Formula; Space group; Functional; Result
alpha-cobalt; P63/mmc; PET-OMat-S (machine-learned potential); volume of the conventional unit cell (2 atoms) 21.58 Å³
Ag6TeSe2; C2/c; r2SCAN; volume of the conventional unit cell (Z = 4) 792.7 Å³
Ta6Ni2C3S6; P-3m1; r2SCAN+rVV10; "volume of the conventional unit cell (Z = 1) 246.7 Å³; volume per atom 14.51 Å³"
molybdenum mononitride (MoN); P63/mmc; r2SCAN; "volume of the conventional unit cell 80.23 Å³; number of atoms in the cell 8"
Zr2Te3Br; P21/m; r2SCAN+rVV10; volume of the conventional unit cell (12 atoms) 365.9 Å³
Cu2Ge; Fm-3m; PBEsol; "volume of the conventional unit cell 175.6 Å³; number of atoms in the cell 12"
Ti2BaCaO6; P4/mmm; PBE; "volume of the conventional unit cell 123.8 Å³; number of formula units Z 1"
double perovskite barium erbium niobate; -; r2SCAN0; volume of the conventional unit cell (Z = 4) 587.2 Å³
PbCdS2; R-3m; PBEsol; "volume of the conventional unit cell (hexagonal axes) 270.5 Å³; number of atoms in the cell 12; volume per atom 22.54 Å³"
Cu2Pd5NiMg8; P2/m; MACE-MPA-0 (machine-learned potential); "volume of the conventional unit cell (16 atoms) 252.6 Å³; volume per atom 15.79 Å³"
HfCs2Te3; Cmcm; r2SCAN+rVV10; "volume of the conventional unit cell 1051 Å³; number of atoms in the cell 24"
PdNiBa4; C2/c; r2SCAN+rVV10; "volume of the conventional unit cell 1019 Å³; number of formula units Z 4"
Al2Te5; C2/m; r2SCAN+rVV10; "volume of the conventional unit cell 454.9 Å³; number of atoms in the cell 14; volume per atom 32.49 Å³"
NaBO2; R-3c; PBE+D3; "volume of the conventional unit cell (hexagonal axes) 781.2 Å³; number of formula units Z 18; volume per atom 10.85 Å³"
rock-salt titanium nitride; -; LDA; "volume of the conventional unit cell 72.73 Å³; number of formula units Z 4"
CaFe2GeO6; C2; r2SCAN+U; "volume of the conventional unit cell 477.6 Å³; number of formula units Z 4"
Pt3Bi2S6; P-3m1; r2SCAN+rVV10; "volume of the conventional unit cell 239.7 Å³; number of atoms in the cell 11; volume per atom 21.79 Å³"
Co3O4; Fd-3m; HSE06; "volume of the conventional unit cell (Z = 8) 522.5 Å³; volume per atom 9.330 Å³"
MnAgSe2; P-3m1; r2SCAN+rVV10; volume of the conventional unit cell (Z = 1) 79.85 Å³
PtPd2Ca3P3; P-62m; r2SCAN; volume of the conventional unit cell (Z = 1) 178.9 Å³
ScAc2Cs3S6; C2/m; r2SCAN+rVV10; "volume of the conventional unit cell 755.3 Å³; number of formula units Z 2; volume per atom 31.47 Å³"
In5YMg2O2; I4/mmm; r2SCAN; "volume of the conventional unit cell 454.6 Å³; number of formula units Z 2"
C12H8CoN4O2; P21/c; r2SCAN+rVV10; volume of the conventional unit cell (54 atoms) 551.9 Å³
Pt5Pd; C2/m; PET-MAD-S 1.6 (machine-learned potential); "volume of the conventional unit cell 184.0 Å³; number of atoms in the cell 12"